Calculated properties

compound	symmetry	functional	result
monoclinic K3GdF6	P2_1/c, no. 14	RPBE	unit cell volume (Z = 2) 430.2 Å³
tetragonal HoPd4Au2Tl	I4/mmm, no. 139	vdW-DF3-opt2	unit cell volume (Z = 2) 277.3 Å³
orthorhombic V3SnO8	Immm, no. 71	DFT (PBEsol)	unit cell volume (Z = 2) 246.5 Å³
monoclinic Mg3CdO4	C2/m, no. 12	DFT (PBEsol)	unit cell volume 165.3 Å³; number of formula units Z 2
suolunite (Ca2Si2O5(OH)2·H2O)	-	DFT (r2SCAN)	unit-cell volume 1312 Å³; number of atoms in the cell 128
monoclinic K3Nb2Cl15	C2, no. 5	r²SCAN+rVV10	volume of the unit cell (40 atoms) 1136 Å³
tetragonal CsMg4P2As	P4/mmm, no. 123	DFT (PBEsol)	cell volume V 202.5 Å³; number of atoms in the cell 8; volume per atom 25.31 Å³
orthorhombic Y2GaAl3	Pmm2, no. 25	DFT (r2SCAN)	unit cell volume 124.7 Å³; number of atoms in the cell 6
cubic Ru4AlGa3	Im-3m, no. 229	DFT (LDA)	unit cell volume 208.4 Å³; number of atoms in the cell 16; volume per atom 13.03 Å³
tetragonal Sc2CoIn	P4/mmm, no. 123	DFT (r2SCAN)	volume of the unit cell (4 atoms) 76.44 Å³; volume per atom 19.11 Å³
hexagonal Zr5Ge3	P6_3/mcm, no. 193	DFT (LDA)	volume of the conventional unit cell (Z = 2) 301.8 Å³
triclinic Cu4SiAs3P5	P1, no. 1	hybrid DFT (HSE06)	cell volume V 457.6 Å³; number of atoms in the cell 26